compound, symmetry, system, functional, remark, result
cubic double perovskite Pb₂MgWO₆, -, -, r²SCAN shifted to the HSE06 gap, -, static index of refraction (electronic only) 2.44; high-frequency dielectric constant ε∞ 5.97; n(589 nm) 2.55; Abbe number Vd 18; direct-transition absorption onset at α = 1 × 10⁴ cm⁻¹ 4.01 eV; calculated absorption onset relative to the band gap 0.49 eV
Mg₂Al₃, "R3̄m, No. 166", -, r2SCAN meta-GGA, -, ε2 at 3 eV excluding the intraband (Drude) term 4.5; ε2 at 5 eV excluding the intraband (Drude) term 0.97
wolframite-type MgWO₄, "P2/c, No. 13", point defect Nb_W, r²SCAN with HSE06 band edges, -, emission linewidth at 300 K for electron capture by the 0 charge state 0.65 eV
YZrB₄, "P6/mmm, No. 191", "point defect V_B⁰, relative to the pure elements, supercell of 24 atoms", r²SCAN+SOC, -, energy of formation 3.48 eV
CaCo₃Rh₃As₄, "P6̄m2, No. 187", -, r2SCAN meta-GGA, -, Ca 3d partial density of states at the Fermi level per eV per Ca atom 0.15; Co 3d partial density of states at the Fermi level per eV per Co atom 0.81; Rh 4d partial density of states at the Fermi level per eV per Rh atom 0.41; As 4s partial density of states at the Fermi level per eV per As atom 0.022; As 4p partial density of states at the Fermi level per eV per As atom 0.25
BiGeF₅, "P1, No. 1", -, r2SCAN meta-GGA, signs depend on the cell's orientation, ionic Pockels coefficient r62 -6.76 pm/V; ionic Pockels coefficient r33 4.00 pm/V; ionic Pockels coefficient r21 -4.44 pm/V; ionic Pockels coefficient r53 -3.49 pm/V; ionic Pockels coefficient r11 -4.14 pm/V; ionic Pockels coefficient r31 -1.84 pm/V
GaAlP₂, "P4̄m2, No. 115", -, r2SCAN meta-GGA, -, E_above_hull 4 meV per atom; atomisation energy per atom 3.93 eV per atom; density 3.23 g/cm3
Pd₂B, "Pnnm, No. 58", -, r2SCAN meta-GGA, -, formation enthalpy -0.28 eV per atom
kyanite (Al₂SiO₅), "P1̄, No. 2", "(010) facet, Al₂O₄ termination above AlSi₂O₄, from the bulk band edges", HSE06 hybrid DFT, -, surface electron affinity 0.59 eV
Ca₃Au₄P₂, "C2/m, No. 12", -, r2SCAN meta-GGA, -, phosphorus electric field gradient (Vzz) -5.55 ×10²¹ V/m²; asymmetry parameter η of the P EFG tensor 0.33
CrSb₂S₆, "C2/m, No. 12", calculated at 300 K, r²SCAN+rVV10, -, frequency at 50% cumulative lattice thermal conductivity for 100 nm grains 65 cm-1; frequency at 90% cumulative lattice thermal conductivity for 100 nm grains 135 cm-1
Ba2SnGeTe5, Cmc21, -, r²SCAN+rVV10, -, number of electrons in occupied 5p states per Ba atom 6.0; band center ε_5p − EF of occupied Ba states -13.33 eV; number of electrons in occupied 5s states per Sn atom 1.8; band center ε_5s − EF of occupied Sn states -5.99 eV; number of electrons in occupied 5p states per Sn atom 2.0; number of electrons in occupied 4s states per Ge atom 1.5
Ba₆Sn₂N, "P2₁/c, No. 14", -, r2SCAN meta-GGA, -, slope of Eg versus pressure -247 meV/GPa; calculated derivative of the band gap with respect to ln V 4.72 eV; calculated dE_g^dir/d ln V 4.68 eV; logarithmic derivative of the magnetic moment with respect to volume 0.06; hydrostatic bulk modulus 19.1 GPa
Ag₂P₃, "C2/m, No. 12", "point defect Ge_P, Wyckoff 4i, x = 0.32, y = 0, z = 0.03, growth conditions giving the defect its lowest formation energy", r²SCAN with HSE06 band edges, -, "formation energy (charge 0, Fermi level at VBM) 1.14 eV; formation energy (charge -1, Fermi level at VBM) 1.17 eV"
La₃NpP₂N₈, "P3̄m1, No. 164", -, r2SCAN meta-GGA, -, average La Bader charge 1.98 e; average Np Bader charge 2.33 e; average P Bader charge 3.54 e; average N Bader charge -1.92 e
TaNbVWTe₈, "Cm, No. 8", "(100) biaxial strain, ε = +4.5%", DFT-LDA, -, net magnetic moment μ 0.13 Bohr magnetons per atom